First-principles data

| crystal | space group | theory | result |
|---|---|---|---|
| YHf2Ir2 | Fmmm | r2SCAN+SOC | unit cell volume 432.1 Å³; number of atoms in the cell 20 |
| double perovskite Gd2MgTiO6 | - | DFT (r2SCAN) | unit cell volume 230.6 Å³; number of atoms in the cell 20 |
| V3Fe5Zn2 | Cmmm | DFT (r2SCAN) | unit cell volume (20 atoms) 253.0 Å³ |
| In2GaAs3 | Imm2 | PET-MAD-S 1.6+D3(BJ) (machine-learned potential) | unit cell volume 312.7 Å³; number of atoms in the cell 12; volume per atom 26.06 Å³ |
| BaSr2Ti3O9 | P-3m1 | rigid-ion Morse (force field) | unit cell volume (15 atoms) 184.9 Å³; volume per atom 12.33 Å³ |
| Sr4Co3TeO12 | R-3 | r2SCAN+U | unit cell volume (hexagonal axes, 60 atoms) 708.0 Å³ |
| Li2TaVO6 | P4/m | MS2 | unit cell volume 103.9 Å³; number of atoms in the cell 10 |
| rocksalt ScSb | Fm-3m | DFT (PBE) | unit cell volume 204.5 Å³; number of atoms in the cell 8 |
| Cs3Mn2F9 | C2 | r2SCAN+U+rVV10 | unit cell volume 483.3 Å³; number of formula units Z 2; volume per atom 17.26 Å³ |
| ordered Ba0.25Ca0.75O | P4/mmm | SevenNet-l3i5+D3(BJ) (machine-learned potential) | unit cell volume (8 atoms) 129.4 Å³ |
| In2SbBi | I-42d | DFT (r2SCAN) | unit cell volume 589.5 Å³; number of formula units Z 4 |
| ordered ZnTe0.25Se0.75 | P-43m | DFT (PBEsol) | unit cell volume (8 atoms) 189.6 Å³; volume per atom 23.70 Å³ |
| VGa2O4 | Imma | CHGNet 0.3.0 (machine-learned potential) | unit cell volume (28 atoms) 309.6 Å³; volume per atom 11.06 Å³ |
| Tl4Ga4Se2TeS5 | Pm | PET-OMAD-S (machine-learned potential) | unit cell volume 393.0 Å³; number of formula units Z 1 |
| InBNP | R3m | HSEsol | unit cell volume (hexagonal axes) 162.4 Å³; number of formula units Z 3 |
| La2LuAlO6 | R3 | DFT (r2SCAN) | unit cell volume (hexagonal axes) 416.4 Å³; number of atoms in the cell 30 |
| Mg3ZnO4 | P3m1 | rigid-ion Morse (force field) | unit cell volume 95.93 Å³; number of formula units Z 1 |
| Mg3P2 | Pn-3m | DFT (r2SCAN) | unit cell volume (Z = 2) 214.0 Å³ |
| RuCl2F2 | P2_1/c | r2SCAN+rVV10 | unit cell volume (10 atoms) 175.1 Å³; volume per atom 17.51 Å³ |
| Pd7Ga3 | C2/m | DFT (r2SCAN) | unit cell volume (20 atoms) 293.1 Å³ |
| α-Sr2VO4 | - | HSEsol | unit cell volume 180.2 Å³; number of atoms in the cell 14 |
| VSCl | C2/m | r2SCAN+rVV10 | unit cell volume 238.0 Å³; number of atoms in the cell 12 |
| GaBAs2 | P-4m2 | DFT (PBE) | unit cell volume 73.92 Å³; number of atoms in the cell 4 |
| K2Ag(CN)2 | P-1 | DFT (r2SCAN) | unit cell volume 400.1 Å³; number of atoms in the cell 14 |
| PtSTe | R3m | r2SCAN+rVV10 | unit cell volume (hexagonal axes) 196.8 Å³; number of atoms in the cell 9; volume per atom 21.86 Å³ |
| CsKCdO2 | C2/m | DFT (r2SCAN) | unit cell volume 463.6 Å³; number of atoms in the cell 20 |
| TiPd6Ge3Si3 | P-6m2 | DFT (PBEsol) | unit cell volume (Z = 1) 198.9 Å³ |
| CuCd2GaTe4 | Pmn2_1 | DFT (PBEsol) | unit cell volume 485.6 Å³; number of formula units Z 2 |
| Ca2H2O2ClBr | P3m1 | SevenNet-0 (machine-learned potential) | unit cell volume (Z = 1) 137.4 Å³; volume per atom 17.18 Å³ |
| ZnWO4 | P2/c | DFT (r2SCAN) | unit cell volume 132.4 Å³; number of atoms in the cell 12 |
| La8NiRh2C | P2/m | DFT (r2SCAN) | unit cell volume (12 atoms) 370.3 Å³ |
| ScTiCN | R3m | DFT (r2SCAN) | unit cell volume (hexagonal axes, Z = 3) 129.7 Å³ |